Calculated properties

According to DFT (r2SCAN), Hg2SnSiP4 [I-4] has a r2SCAN λ_ep at a hole doping of 0.05 h⁺/atom of 0.345, a r2SCAN logarithmically averaged phonon energy ħω_log at a doping of 0.05 holes per atom of 14.4 meV, a T_c (anisotropic, r2SCAN, 0.05 holes/atom) of 0.2 K and a r2SCAN T_c for p-type doping of 0.05 holes per atom of 0.2 K.